Computed values

CuHfRhSn [F-43m]
functional: r2SCAN
energy above the ground-state hull: 53 meV per atom
cohesive energy of the solid: 5.27 eV per atom
total DOS at the Fermi energy: 0.24 per eV per atom
unrenormalized Sommerfeld coefficient γ_0: 2.28 mJ/(mol K²)
density ρ: 11.68 g/cm3
ΔE_f with SOC: -0.524 eV per atom

BaBiSnZn₂ [P4/nmm]
functional: r2SCAN+rVV10
energy above the ground-state hull: 25 meV per atom
cohesive energy of the solid: 2.80 eV per atom
total DOS at the Fermi energy: 0.25 per eV per atom
unrenormalized Sommerfeld coefficient γ_0: 3.00 mJ/(mol K²)
density ρ: 7.45 g/cm3
ΔE_f with SOC: -0.465 eV per atom

AlTh [Cmcm]
functional: r2SCAN
energy above the ground-state hull: 14 meV per atom
cohesive energy of the solid: 5.13 eV per atom
total DOS at the Fermi energy: 0.61 per eV per atom
unrenormalized Sommerfeld coefficient γ_0: 2.88 mJ/(mol K²)
density ρ: 7.96 g/cm3
ΔE_f with SOC: -0.381 eV per atom
observed: density = 8.111 g/cm³ (X-ray density)

AgAuLa₂Si₂ [P-6m2]
functional: r2SCAN
energy above the ground-state hull: 4 meV per atom
cohesive energy of the solid: 4.69 eV per atom
total DOS at the Fermi energy: 0.29 per eV per atom
unrenormalized Sommerfeld coefficient γ_0: 4.14 mJ/(mol K²)
density ρ: 7.51 g/cm3
ΔE_f with SOC: -0.792 eV per atom

CoGaGe [Pnma]
functional: r2SCAN
energy above the ground-state hull: 64 meV per atom
cohesive energy of the solid: 3.89 eV per atom
total DOS at the Fermi energy: 0.61 per eV per atom
unrenormalized Sommerfeld coefficient γ_0: 4.35 mJ/(mol K²)
density ρ: 7.75 g/cm3

Au₂Ba₇N₂ [C2/m]
functional: r2SCAN
energy above the ground-state hull: 95 meV per atom
cohesive energy of the solid: 3.31 eV per atom
total DOS at the Fermi energy: 0.65 per eV per atom
unrenormalized Sommerfeld coefficient γ_0: 16.9 mJ/(mol K²)
density ρ: 4.76 g/cm3
ΔE_f with SOC: -0.518 eV per atom

Ba₃BiO₉Te₂ [P-3m1]
functional: r2SCAN
energy above the ground-state hull: 133 meV per atom
cohesive energy of the solid: 4.53 eV per atom
total DOS at the Fermi energy: 0.10 per eV per atom
unrenormalized Sommerfeld coefficient γ_0: 3.6 mJ/(mol K²)
density ρ: 6.95 g/cm3
ΔE_f with SOC: -1.925 eV per atom

AgAlBa₂Zn₂ [Ibam]
functional: r2SCAN
energy above the ground-state hull: 58 meV per atom
cohesive energy of the solid: 2.46 eV per atom
total DOS at the Fermi energy: 0.59 per eV per atom
unrenormalized Sommerfeld coefficient γ_0: 8.34 mJ/(mol K²)
density ρ: 5.19 g/cm3

Ge₂Mg₂NiPd [Ibam]
functional: r2SCAN
energy above the ground-state hull: 55 meV per atom
cohesive energy of the solid: 3.71 eV per atom
total DOS at the Fermi energy: 0.50 per eV per atom
unrenormalized Sommerfeld coefficient γ_0: 7.14 mJ/(mol K²)
density ρ: 5.97 g/cm3

SeTeTi [C2/m]
functional: r2SCAN+rVV10
energy above the ground-state hull: 0.0 meV per atom
cohesive energy of the solid: 4.45 eV per atom
total DOS at the Fermi energy: 0.26 per eV per atom
unrenormalized Sommerfeld coefficient γ_0: 1.86 mJ/(mol K²)
density ρ: 5.67 g/cm3
ΔE_f with SOC: -1.070 eV per atom
observed: SeTeTi (CdI2 type, P-3m1): density = 5.79 g/cm³ (X-ray diffraction)

MnPd₉Zr₂ [P4/mmm]
functional: r2SCAN
energy above the ground-state hull: 0.0 meV per atom
cohesive energy of the solid: 5.00 eV per atom
total DOS at the Fermi energy: 0.27 per eV per atom
unrenormalized Sommerfeld coefficient γ_0: 7.7 mJ/(mol K²)
density ρ: 10.57 g/cm3

NiRh4Zn2Sn [P4/mmm]
functional: r2SCAN
energy above the ground-state hull: 42 meV per atom
cohesive energy of the solid: 4.44 eV per atom
total DOS at the Fermi energy: 0.24 per eV per atom
unrenormalized Sommerfeld coefficient γ_0: 4.40 mJ/(mol K²)
density ρ: 10.75 g/cm3
ΔE_f with SOC: -0.363 eV per atom

InMnRh₂ [Fm-3m]
functional: r2SCAN
energy above the ground-state hull: 0.0 meV per atom
cohesive energy of the solid: 4.66 eV per atom
total DOS at the Fermi energy: 0.33 per eV per atom
unrenormalized Sommerfeld coefficient γ_0: 3.12 mJ/(mol K²)
density ρ: 10.21 g/cm3

CuFeSb₂ [P-3m1]
functional: r2SCAN
energy above the ground-state hull: 90 meV per atom
cohesive energy of the solid: 3.32 eV per atom
total DOS at the Fermi energy: 0.51 per eV per atom
unrenormalized Sommerfeld coefficient γ_0: 4.80 mJ/(mol K²)
density ρ: 7.80 g/cm3
ΔE_f with SOC: 0.092 eV per atom

Th2Mn12P7 [P-6]
functional: r2SCAN
energy above the ground-state hull: 7 meV per atom
cohesive energy of the solid: 4.26 eV per atom
total DOS at the Fermi energy: 0.52 per eV per atom
unrenormalized Sommerfeld coefficient γ_0: 25.8 mJ/(mol K²)
density ρ: 7.28 g/cm3
ΔE_f with SOC: -0.720 eV per atom

CuGa₃Mg₂ [Pmm2]
functional: r2SCAN
energy above the ground-state hull: 56 meV per atom
cohesive energy of the solid: 2.77 eV per atom
total DOS at the Fermi energy: 0.29 per eV per atom
unrenormalized Sommerfeld coefficient γ_0: 4.14 mJ/(mol K²)
density ρ: 5.19 g/cm3

Mg₃Pd₆Pt [P2₁/m]
functional: r2SCAN
energy above the ground-state hull: 52 meV per atom
cohesive energy of the solid: 4.05 eV per atom
total DOS at the Fermi energy: 0.50 per eV per atom
unrenormalized Sommerfeld coefficient γ_0: 11.8 mJ/(mol K²)
density ρ: 9.76 g/cm3
ΔE_f with SOC: -0.504 eV per atom

Ag₃CuHf₂ [P4mm]
functional: r2SCAN
energy above the ground-state hull: 105 meV per atom
cohesive energy of the solid: 4.20 eV per atom
total DOS at the Fermi energy: 0.30 per eV per atom
unrenormalized Sommerfeld coefficient γ_0: 4.26 mJ/(mol K²)
density ρ: 11.73 g/cm3
ΔE_f with SOC: 0.002 eV per atom

Au₅Cu₅Mn₂ [C2/m]
functional: r2SCAN
energy above the ground-state hull: 43 meV per atom
cohesive energy of the solid: 3.71 eV per atom
total DOS at the Fermi energy: 0.32 per eV per atom
unrenormalized Sommerfeld coefficient γ_0: 9.1 mJ/(mol K²)
density ρ: 13.32 g/cm3
ΔE_f with SOC: -0.136 eV per atom

Fe₂NiZn [P4mm]
functional: r2SCAN
energy above the ground-state hull: 76 meV per atom
cohesive energy of the solid: 3.92 eV per atom
total DOS at the Fermi energy: 0.56 per eV per atom
unrenormalized Sommerfeld coefficient γ_0: 5.28 mJ/(mol K²)
density ρ: 8.25 g/cm3

PdSc₃Si₂ [Pnma]
functional: r2SCAN
energy above the ground-state hull: 66 meV per atom
cohesive energy of the solid: 5.09 eV per atom
total DOS at the Fermi energy: 0.48 per eV per atom
unrenormalized Sommerfeld coefficient γ_0: 6.78 mJ/(mol K²)
density ρ: 4.34 g/cm3

Cu₆MgZn₆ [Immm]
functional: r2SCAN
energy above the ground-state hull: 28 meV per atom
cohesive energy of the solid: 2.71 eV per atom
total DOS at the Fermi energy: 0.27 per eV per atom
unrenormalized Sommerfeld coefficient γ_0: 8.3 mJ/(mol K²)
density ρ: 7.55 g/cm3

Pt2AuB [R-3m]
functional: r2SCAN
energy above the ground-state hull: 67 meV per atom
cohesive energy of the solid: 5.39 eV per atom
total DOS at the Fermi energy: 0.20 per eV per atom
unrenormalized Sommerfeld coefficient γ_0: 1.88 mJ/(mol K²)
density ρ: 17.12 g/cm3
ΔE_f with SOC: -0.117 eV per atom

Ti10In3Sb3 [P-62m]
functional: r2SCAN
energy above the ground-state hull: 53 meV per atom
cohesive energy of the solid: 4.22 eV per atom
total DOS at the Fermi energy: 0.63 per eV per atom
unrenormalized Sommerfeld coefficient γ_0: 23.8 mJ/(mol K²)
density ρ: 6.53 g/cm3
ΔE_f with SOC: -0.370 eV per atom

TiAlSb [I4/mmm]
functional: r2SCAN
energy above the ground-state hull: 98 meV per atom
cohesive energy of the solid: 3.98 eV per atom
total DOS at the Fermi energy: 0.33 per eV per atom
unrenormalized Sommerfeld coefficient γ_0: 2.34 mJ/(mol K²)
density ρ: 5.59 g/cm3
ΔE_f with SOC: -0.376 eV per atom

Al₃SnSr₄ [Pmm2]
functional: r2SCAN
energy above the ground-state hull: 80 meV per atom
cohesive energy of the solid: 3.04 eV per atom
total DOS at the Fermi energy: 0.59 per eV per atom
unrenormalized Sommerfeld coefficient γ_0: 11.04 mJ/(mol K²)
density ρ: 3.35 g/cm3
ΔE_f with SOC: -0.386 eV per atom

B₂CLaRh₂ [I4/mmm]
functional: r2SCAN
energy above the ground-state hull: 0.0 meV per atom
cohesive energy of the solid: 6.47 eV per atom
total DOS at the Fermi energy: 0.33 per eV per atom
unrenormalized Sommerfeld coefficient γ_0: 4.62 mJ/(mol K²)
density ρ: 8.08 g/cm3

Fe₂Ni₅Pt₂ [C2/m]
functional: r2SCAN
energy above the ground-state hull: 128 meV per atom
cohesive energy of the solid: 4.97 eV per atom
total DOS at the Fermi energy: 0.75 per eV per atom
unrenormalized Sommerfeld coefficient γ_0: 15.93 mJ/(mol K²)
density ρ: 12.09 g/cm3
ΔE_f with SOC: -0.084 eV per atom

CoIrLa₈Pd₂ [P2/m]
functional: r2SCAN
energy above the ground-state hull: 80 meV per atom
cohesive energy of the solid: 4.70 eV per atom
total DOS at the Fermi energy: 0.78 per eV per atom
unrenormalized Sommerfeld coefficient γ_0: 22.2 mJ/(mol K²)
density ρ: 6.87 g/cm3
ΔE_f with SOC: -0.400 eV per atom

AcLaSe₄Y₂ [P2/m]
functional: r2SCAN+rVV10
energy above the ground-state hull: 9 meV per atom
cohesive energy of the solid: 5.57 eV per atom
total DOS at the Fermi energy: 0.45 per eV per atom
unrenormalized Sommerfeld coefficient γ_0: 8.48 mJ/(mol K²)
density ρ: 6.74 g/cm3
ΔE_f with SOC: -2.121 eV per atom

FMn₆O₁₁ [C2]
functional: r2SCAN+U
energy above the ground-state hull: 28 meV per atom
total DOS at the Fermi energy: 0.11 per eV per atom
unrenormalized Sommerfeld coefficient γ_0: 4.7 mJ/(mol K²)
density ρ: 5.08 g/cm3

B₂Ta₃ [P4/mbm]
functional: r2SCAN
energy above the ground-state hull: 0.0 meV per atom
cohesive energy of the solid: 7.99 eV per atom
total DOS at the Fermi energy: 0.24 per eV per atom
unrenormalized Sommerfeld coefficient γ_0: 2.85 mJ/(mol K²)
density ρ: 14.91 g/cm3
ΔE_f with SOC: -0.745 eV per atom
observed: density = 15 g/cm³ (X-ray)